## Cs2CaBr2I2 (I4/mmm, #139)
DFT (r2SCAN) results
unit-cell volume: 629.1 Å³
number of atoms in the cell: 14

## C15 ZrMo2
MACE-MPA-0 (machine-learned potential) results
unit-cell volume: 439.9 Å³
number of atoms in the cell: 24
volume per atom: 18.33 Å³